First-principles data

According to the Boltzmann equation for a metal (on r2SCAN's electron-phonon coupling, with PBEsol's spin-orbit correction), CaRhIr [Imma] (spin-orbit: if heavy) has an intrinsic (phonon-limited) resistivity ρ at 300 K of 91.75 micro-ohm cm, a r2SCAN electron-phonon resistivity at 300 K in the lowest-resistivity direction, including any SOC correction of 70.99 micro-ohm cm, a ρ_max/ρ_min over directions (r2SCAN, SOC-corrected where applicable) of 1.55, an electron mean free path at 300 K of 2.0 nm, a Drude momentum relaxation time of electrons at 300 K in r2SCAN, with any spin-orbit coupling correction included of 3.7 fs and an electrical resistivity of a square nanowire 8 nm wide at 300 K (r2SCAN, with any SOC correction) of 82.0 micro-ohm cm.